Computed values

r2SCAN meta-GGA gives Mn3CoSi (P2_13) a site moments (Co) of 0.53 μB and a site moments (Si) of -0.06 μB.

a dielectric-dependent hybrid + spin-orbit coupling predicts that YLuO3/Sr0.5Pb0.5Zr0.5Ge0.5O3 on YLuO3(001) (remark: this method failed a lab check: barrier for electrons) has an electron barrier from the first layer into the second of -1.932 eV.

r2SCAN meta-GGA predicts that gallium at the cobalt position (next to 7 Co, 6 Ge and 1 Ni) in Co5Ni2Ge4 (P3m1) (site fraction 1/15) has a density of states within about 0.4 eV of the Fermi level of 0.623 states/eV per atom, a spin polarisation near the Fermi level of -36.16 %, a net spin moment of the cell of 15.55 μB and a largest spin moment on one atom of 1.927 μB.

r2SCAN meta-GGA gives Sc2TiN3 (P-3m1) a density of 4.681 g/cm³, a mean distance to the nearest neighbour of 2.181 Å, a lattice constant a of 3.103 Å, a lattice constant c of 7.648 Å and a mean distance from the Ti site to its 6 nearest neighbours of 2.149 Å.

r2SCAN meta-GGA predicts that Rb3Al2(PO4)3 (Cmc2_1) has a field gradient Vzz (Al) of 0.38 ×10²¹ V/m², a field gradient's asymmetry (Al) of 0.34, a quadrupole coupling size (Al) of 1.34 MHz and a highest NQR line (Al) of 0.394 MHz.

r²SCAN + spin-orbit coupling gives conduction electrons in RbSr(CO3)F (P-6m2) a Seebeck coefficient at 900 K (doping 1e+18 per cm³) of -565 μV/K, a Seebeck coefficient at 900 K (doping 1e+19 per cm³) of -368 μV/K and a Seebeck coefficient at 900 K (doping 1e+20 per cm³) of -181 μV/K.

r²SCAN with HSE06 band edges gives H-terminated diamond(111) contacted by Ti (remark: this method failed its lab check) an electron barrier of 4.57 eV and a hole barrier of 0.73 eV.

revTPSS gives iridium at the lithium position in LiNbO2 (P6_3/mmc) (dopant: Ir, 25%) (remark: doubtful) a largest spin moment on one atom of 1.660 μB.

r2SCAN meta-GGA gives Hf2Pd3In (Cmmm) a states at the Fermi level of 0.42 per eV per atom.

HSE06 + spin-orbit coupling predicts that CaP7 (P2_1/c) has a undoped conductivity over relaxation time (best conducting, 900 K) of 0.00044 ×10¹⁸ per Ω m s, a undoped conductivity over relaxation time (second, 900 K) of 0.00042 ×10¹⁸ per Ω m s and a undoped conductivity over relaxation time (third, 900 K) of 0.00025 ×10¹⁸ per Ω m s.

r²SCAN with HSE06 band edges predicts that beryllium at the aluminum position in alpha-Al2O3 (R-3c) (growth conditions most conducive to defect formation) has a formation energy with Fermi level at valence band top (charge +3) of 1.97 eV, a formation energy with Fermi level at valence band top (charge +2) of 2.17 eV, a formation energy with Fermi level at valence band top (charge +1) of 2.41 eV, a formation energy with Fermi level at valence band top (charge 0) of 2.25 eV and a formation energy with Fermi level at valence band top (charge -1) of 4.38 eV.

r2SCAN meta-GGA predicts that Mg8In2Sb (C2/m) has a permittivity at 633 nm (ε1) of -24 and a permittivity at 633 nm (ε2) of 21.

r2SCAN meta-GGA gives Hf9CdSn2 (P4/mmm) a density of 12.64 g/cm³, an energy above competing phases of 37 meV/atom, a cohesive energy of 5.58 eV/atom and a states at Fermi level of 0.74 per eV per atom.

r²SCAN+rVV10 gives Pm-3m ScPt3(111) on P63/mmc LiO(0001) a shortest distance across of 1.92 Å and an interface dipole of 2.01 eV.

r²SCAN+rVV10 gives amorphous Se-S-As (14 at.% S and 10 at.% As, balance Se) (remark: a learned potential made the glass) a density of 3.94 g/cm³.

r²SCAN+rVV10 predicts that Cs2TaNiS4 (Fddd) has an electron effective mass of 34.00 electron masses.

r²SCAN+rVV10 gives Cs2SrCaCl6 (Fm-3m) a volume of 33.1 Å³ per atom.

r²SCAN+rVV10 with HSE06 band edges gives a LaNbO4(010) (C2/c)/SiGe(110) (F-43m) stack a valence offset (film less substrate) of -4.38 eV and a conduction offset (film less substrate) of -0.13 eV.

r2SCAN meta-GGA gives a neutral vacancy on the niobium sublattice in NbPd9Cu2 (P4/mmm) (Nb-rich) a unrelaxed formation energy of 2.85 eV and a change of net moment of 0.0 μB.

r²SCAN+rVV10 and r²SCAN gives Ga2TeSeS (Cc) an elastic constant (C44) of 19.1 GPa, an elastic constant (C55) of 18.7 GPa, an elastic constant (C66) of 19.1 GPa, an elastic constant (C15) of -3.0 GPa, an elastic constant (C25) of 0.0 GPa and an elastic constant (C35) of -3.8 GPa.

r²SCAN+rVV10 predicts that SrSiN2 (P2_1/c) has a magnetic moment of 0.00 μB per atom.

PBEsol+DMFT at 600 K with a fixed double counting, paramagnetic gives FeCoAl2 (P2/m) (double counting: fixed, bands: pbesol, kelvin: 600) a paramagnet's gap by DMFT of 0.0 eV, a mass enhancement by DMFT of 1.99, an electronic heat capacity coefficient γ by DMFT, per formula unit of 17.5 mJ/(mol K²), a paramagnet's largest lasting local moment along one axis by DMFT of 0.79 μB and a largest instantaneous local moment along one axis by DMFT of 1.83 μB.

r2SCAN meta-GGA gives ZrCo4In (F-43m) an electrons per atom (filled shells, In 5p) of 2.8 and a band centre from the Fermi level (filled shells, In 5p) of -3.46 eV.

r²SCAN+rVV10 gives RbScSnBr6 (P312) an electron effective mass of 34.00 electron masses.

r2SCAN meta-GGA gives PbCu2O2 (C2/c) a strongest infrared line of 322 cm-1, a strongest infrared line's intensity of 533 km/mol, a total infrared intensity of 2214 km/mol and a highest polar longitudinal frequency of 626 cm-1.

HSE06 hybrid DFT predicts that CrRuP (Pnma) has a theoretical least direct gap of 0.50 eV.

r²SCAN+U shifted to the HSE06 gap gives KMnSn3O8 (Cm) a refractive index at 589 nm (along b) of 1.90, a refractive index at 589 nm (at 10° from a) of 1.92 and a refractive index at 589 nm (at 34° from c) of 1.97.

PBEsol + spin-orbit coupling gives MgPt5P (P4/mmm) an electron phonon coupling lambda of 0.25, a three lowest branches share of lambda of 27 %, a superconducting temperature of 0.00 K, a superconducting temperature anisotropic of 0.00 K, a Sommerfeld coefficient with phonon enhancement of 9.2 mJ/(K² mol of formula units) and a states of both spins at Fermi level of 0.45 per eV per atom.

r2SCAN meta-GGA gives BaMg2V2O8 (I41/acd) an electrons per atom (filled shells, Ba 5p) of 5.9, a band centre from the valence band top (filled shells, Ba 5p) of -9.86 eV, an electrons per atom (filled shells, V 3d) of 2.9, a band centre from the valence band top (filled shells, V 3d) of -2.81 eV, an electrons per atom (filled shells, O 2p) of 5.0 and a band centre from the valence band top (filled shells, O 2p) of -1.78 eV.

r2SCAN meta-GGA gives the AgInS2 (10-14) surface (R-3m) (outermost layer AgInS2, subsurface AgInS2, from the bulk band edges) a surface electron affinity of 4.80 eV.

r2SCAN meta-GGA predicts that Ti2AlSb3 (P-4m2) has a mean Bader basin volume (Ti) of 11.8 Å³, a mean Bader basin volume (Al) of 12.9 Å³ and a mean Bader basin volume (Sb) of 28.5 Å³.

r2SCAN meta-GGA predicts that La5Au3 (C2/m) has a net spin moment (with spin-orbit coupling) of 0.43 μB per formula unit.